crystal  symmetry  system  theory  remark  result
monoclinic C9H11ClN6O2  P2_1  -  HSE  -  calculated VBM–CBM gap 3.52 eV
monoclinic YMg5Sn6  C2/m  -  r²SCAN  -  absorption cross section per unit volume of a small sphere in water from 400 to 700 nm 10 μm²/μm³; absorption cross section per unit volume of a small sphere in water from 700 to 1350 nm 3.2 μm²/μm³
Cd4GeSiO8  P2/m  on the lattice of Cd4SnSiO8  DD-RSH-CAM  -  calculated VBM–CBM gap 2.70 eV
Ge0.33Ti0.27Si0.24Ta0.16O2.08 glass  -  -  r²SCAN+rVV10  a learned potential made the glass  optical dielectric constant 3.14; static relative permittivity 8.22
monoclinic Cd3O2S  Cc  -  HSE06 + SOC  -  thermoelectric power of the undoped crystal at 600 K -784 μV/K; thermoelectric power of the undoped crystal at 900 K -538 μV/K
orthorhombic InCrZrS3  Cmcm  -  r²SCAN  -  In 5s PDOS at E_F (states/eV/In atom) 0.050; In 5p PDOS at E_F (states/eV/In atom) 0.098; Cr 3d PDOS at E_F (states/eV/Cr atom) 0.30; Zr 4d PDOS at E_F (states/eV/Zr atom) 0.78; S 3p PDOS at E_F (states/eV/S atom) 0.052
monoclinic CdHgZn2Te3Se  Cm  -  PBE0  -  isotropic shear modulus μ (Hill approximation) 19.59 GPa; isotropic Young's modulus in the Voigt–Reuss–Hill (VRH) scheme 51.54 GPa; highest phonon frequency at q = 0 for the cell used in the calculation 181.0 cm⁻¹; alloy formation enthalpy from the P-42m parent compounds CdHgZn2Se4 and CdHgZn2Te4 12.60 meV/atom; Poisson's ratio (Hill) 0.316; polycrystalline longitudinal sound velocity 3.429 km s⁻¹
tetragonal Cs2CoI5  I4mm  -  r²SCAN+U+rVV10 shifted to the HSE06 gap  -  n_⊥c (λ = 589 nm) 1.80; index of refraction for c-polarized light (589 nm) 1.82
tetragonal Na2BaGeTe4  I-42m  -  r²SCAN+rVV10  -  magnitude of the Ba quadrupole coupling constant 31.4 MHz; highest nuclear quadrupole resonance frequency of barium 15.7 MHz; electric field gradient V_zz at Ge 0.94 ×10²¹ V/m²; asymmetry parameter of the electric field gradient at Ge 0.00; magnitude of the Ge quadrupole coupling constant 4.46 MHz; highest nuclear quadrupole resonance frequency of germanium 0.743 MHz
monoclinic Sn4S7Te  Pm  -  r²SCAN+D3(BJ)  -  formation energy per atom -0.51 eV per atom
orthorhombic SrAu2As4  Fddd  -  r²SCAN+rVV10  -  reflectance at 450 nm 47 %; reflectance at 550 nm 45 %; reflectance at 633 nm 42 %; reflectance at 650 nm 42 %
wurtzite aluminium nitride  P6_3mc  platinum replacing aluminum (Pt_Al)  HSE  -  0–0 transition energy for hole capture starting from charge state -1 2.83 eV; E_rel (h⁺ capture at q = -1) 0.62 eV; average phonon energy for hole capture in charge state -1 72 meV; lower bound to the Huang-Rhys S factor for hole capture at a centre in charge state -1 8.5; classical hole capture barrier (q = -1) 2.00 eV; luminescence band maximum for radiative capture of a hole by the defect with charge -1 2.22 eV
Ir5Rh3  P4/mmm  -  GGA-PBEsol  -  atomic volume 13.8 Å³/atom
tetragonal Ir2ZnGe  P4/mmm  -  r²SCAN  -  CIELAB lightness 77; a* 0.00; color parameter b* 1; colour coordinate C* (CIELAB) 1
R-3m Sr2NI(10-11) on Pna21 ZnCl2(110)  -  -  r²SCAN+rVV10  -  work of separation 0.55 J/m²; shortest interfacial contact distance 2.51 Å; interface dipole -0.74 eV
monoclinic BaSn2F6  C2/c  CB electrons  r²SCAN + SOC  -  peak thermoelectric power factor per relaxation time at 300 K 18 ×10¹⁰ W/(m K² s); peak thermoelectric power factor per relaxation time at 600 K 29 ×10¹⁰ W/(m K² s); peak thermoelectric power factor per relaxation time at 900 K 34 ×10¹⁰ W/(m K² s)